At the r2SCAN with HSE06 band edges level, an O vacancy defect in Al2 Mo3 O12 in #60 (Wyckoff position 8d at (0.24, 0.18, 0.49)) shows a number of unpaired electrons (q = +2) of 0.00 and a number of unpaired electrons (q = +1) of 1. At the r2SCAN with HSE06 band edges level, Be on B's site in KBOF2 in P21/c (site 4e at 0.08 0.15 0.18) shows a number of unpaired electrons (q = 0) of 1 and a number of unpaired electrons (q = -1) of 0.00. According to r2SCAN with HSE06 band edges, a N substitutional on O in Ca1 Mg1 O6 Si2 in #15 (site (0.15, 0.49, 0.43), multiplicity 8, Wyckoff letter f) has a number of unpaired electrons (q = +1) of 2, a number of unpaired electrons (q = 0) of 1 and a number of unpaired electrons (q = -1) of 0.00. At the r2SCAN+rVV10 with HSE06 band edges level, Se vacancy in Ag3InAl2Se6 in I-4 (site 8g at 0.23 0.26 0.12) shows a number of unpaired electrons (q = +2) of 0.00, a number of unpaired electrons (q = 0) of 0.00 and a number of unpaired electrons (q = -1) of 1.